DFT results

1. Ra3Mg2Sb4 (radium magnesium antimonide) (space group C2/m): r2SCAN+rVV10 ω_p 0.70 eV, root-mean-square Fermi velocity 2.73 ×10⁵ m/s, product of resistivity and mean free path 305 ×10⁻¹⁶ Ω m², smallest intraband plasma frequency 0.21 eV, maximum plasma frequency 0.92 eV, ρλ product along the best axis 184 ×10⁻¹⁶ Ω m²
2. ThPaNi2As2 (thorium protactinium nickel arsenide) (space group P-3m1): r2SCAN meta-GGA ω_p 2.52 eV, root-mean-square Fermi velocity 2.49 ×10⁵ m/s, product of resistivity and mean free path 20.2 ×10⁻¹⁶ Ω m², smallest intraband plasma frequency 1.87 eV, maximum plasma frequency 3.48 eV, ρλ product along the best axis 10.8 ×10⁻¹⁶ Ω m²
3. Sc-Pd-Zn compound Sc3Pd2Zn3 (space group P-62m): r2SCAN meta-GGA ω_p 3.81 eV, root-mean-square Fermi velocity 4.06 ×10⁵ m/s, product of resistivity and mean free path 15.2 ×10⁻¹⁶ Ω m², smallest intraband plasma frequency 3.04 eV, maximum plasma frequency 5.01 eV, ρλ product along the best axis 9.61 ×10⁻¹⁶ Ω m²
4. Fe-Co-Rh compound FeCoRh (space group I4mm): r2SCAN meta-GGA ω_p 5.88 eV, root-mean-square Fermi velocity 5.73 ×10⁵ m/s, product of resistivity and mean free path 9.91 ×10⁻¹⁶ Ω m², smallest intraband plasma frequency 5.86 eV, maximum plasma frequency 5.92 eV, ρλ product along the best axis 9.09 ×10⁻¹⁶ Ω m²
5. La-Ni-Zn compound La3Ni8Zn (space group R3m): r2SCAN meta-GGA ω_p 1.99 eV, root-mean-square Fermi velocity 2.08 ×10⁵ m/s, product of resistivity and mean free path 28.1 ×10⁻¹⁶ Ω m², smallest intraband plasma frequency 1.41 eV, maximum plasma frequency 2.22 eV, ρλ product along the best axis 22.8 ×10⁻¹⁶ Ω m²
6. La-Rh-Ag compound La5Rh2Ag2 (space group Cmce): r2SCAN meta-GGA ω_p 2.30 eV, root-mean-square Fermi velocity 2.23 ×10⁵ m/s, product of resistivity and mean free path 23.4 ×10⁻¹⁶ Ω m², smallest intraband plasma frequency 1.90 eV, maximum plasma frequency 2.80 eV, ρλ product along the best axis 17.5 ×10⁻¹⁶ Ω m²
7. CaRh3Si2 (space group Imma): r2SCAN meta-GGA ω_p 4.31 eV, root-mean-square Fermi velocity 5.79 ×10⁵ m/s, product of resistivity and mean free path 16.3 ×10⁻¹⁶ Ω m², smallest intraband plasma frequency 2.15 eV, maximum plasma frequency 6.68 eV, ρλ product along the best axis 7.31 ×10⁻¹⁶ Ω m²